Simulation summary

When Sb4As2Se3 [C2/m, #12] is calculated with r²SCAN+rVV10, the calculated density is 5.83 g/cm^3, the formation energy ΔE_cp relative to the most competing phases is 76 meV/atom and the atomization energy per atom is 2.91 eV atom⁻¹.

We ran r2SCAN meta-GGA on Ca2Hf3O8 [C2/m] and found that its separation between the STH level and the top of the valence band is 2.14 eV and its E_ST (hole) is 0.791 eV.

We ran r2SCAN meta-GGA on CaPd3As [Imma, #74] and found that its CIE L* is 78, its CIELAB red-green coordinate a* is 1, its CIELAB b* is 1 and its C* value in CIELAB color space is 2.

When ZrMoSi2 [Pmm2] is calculated with r2SCAN meta-GGA, the formation energy is -0.32 eV atom⁻¹.